At the r2SCAN level, Eu₂RhTiO₆ in C2/m shows a formation enthalpy of -2.81 eV atom⁻¹.
According to r2SCAN+rVV10, the cubic TiW(100) [bcc (100)]/orthorhombic ScAlN₂(010) [wurtzite (10-10)] interface has a minimum interfacial distance of 1.94 Å and an interfacial dipole energy of 1.80 eV.
According to r2SCAN, TiMn₂As₄ in C2/m has a Ti 3d PDOS at EF (states/eV/Ti atom) of 1.01, a Mn 3d PDOS at EF (states/eV/Mn atom) of 0.39, an As 4s PDOS at EF (states/eV/As atom) of 0.022 and an As 4p PDOS at EF (states/eV/As atom) of 0.23.
At the r2SCAN+rVV10 level, IrS₄ in P2₁/c (300 K) (remark: metallic, and in good metals electrons carry most of the heat; the lattice part leaves out scattering by electrons, so may be too high) shows a lattice thermal conductivity along the a axis within a single 100 nm grain of 3.0 W m-1 K-1, a b-axis lattice thermal conductivity of a single 100 nm grain of 8.1 W m-1 K-1 and a c-axis lattice thermal conductivity of a single 100 nm grain of 11 W m-1 K-1.
According to r2SCAN+SOC, FePd₅ in P6̄2m has a magnetocrystalline anisotropy K of -0.62 MJ/m³, a magneto-crystalline anisotropy energy E_MCA of -0.34 meV per magnetic atom and a spin magnetisation of 0.67 T.
At the r2SCAN+SOC level, free holes in Ag₂Hf(BO₃)₂ in C2/m shows a Seebeck coefficient S at T = 900 K and doping concentration 1e+18 cm⁻³ of 827 μV/K, a Seebeck coefficient S at T = 900 K and doping concentration 1e+19 cm⁻³ of 629 μV/K, a Seebeck coefficient S at T = 900 K and doping concentration 1e+20 cm⁻³ of 431 μV/K and a Seebeck coefficient S at T = 900 K and doping concentration 1e+21 cm⁻³ of 238 μV/K.
At the r2SCAN level, Ni₅Pd₃ in P4/mmm shows a volume of 12.3 Å³ per atom.
At the HSE06 level, NbRhNi₂(001) in Pmmn (9.2 Å thin film) shows an electronic density of states near the Fermi level (within about 0.2 eV) of 0.490 states/eV per atom.
According to r2SCAN, LaMg15 in P-6m2 has an incompressibility of 37 GPa.
According to PBEsol, Nb₂Sn in I4/mmm has an incompressibility of 166 GPa.
At the PBEsol level, AcBr₂I in Cmcm (remark: without LO-TO splitting) shows a maximum zone-center phonon frequency (no LO-TO splitting) of 145 cm-1.
At the r2SCAN level, CoRh₂Pt in I4̄m2 shows a volume of 13.6 Å³ per atom.
According to PET-OMAD-S (machine-learned potential), Cs₃Rb₅S₄ in Pm has a VRH shear modulus G of 4.83 GPa, an isotropic Young's modulus in the Voigt–Reuss–Hill (VRH) scheme of 13.03 GPa, a ν_VRH of 0.350, a longitudinal acoustic velocity (polycrystalline average) of 2.389 km/s, a polycrystalline transverse sound velocity of 1.148 km/s and a Debye temperature from elastic wave velocities of 116.3 K.
At the r2SCAN level, Zr3Ni2RhZn3 in P-62m shows a ρ × λ (worst axis) of 16.2 ×10⁻¹⁶ Ω m².
According to r2SCAN, ScTiCu in P4/nmm has a 3d-projected electron count per Sc site in the occupied bands of 1.9, a centroid of the occupied Sc 3d PDOS (EF = 0) of -1.21 eV, a 3d-projected electron count per Ti site in the occupied bands of 3.0, a centroid of the occupied Ti 3d PDOS (EF = 0) of -1.38 eV, a 3d-projected electron count per Cu site in the occupied bands of 9.7 and a centroid of the occupied Cu 3d PDOS (EF = 0) of -3.50 eV.
According to r2SCAN, an interstitial magnesium atom (Mgᵢ) in melt-quenched amorphous Y₀.₄O₀.₆ (average over sites, Fermi level at the valence band maximum (VBM), relative to hcp Mg metal) (remark: the same calculation in HSE06 failed its lab check; a learned potential made the glass) has a formation energy of the +2 charge state of -5.16 eV, a formation energy of the +1 charge state of -1.45 eV and a formation energy of the 0 charge state of 2.28 eV.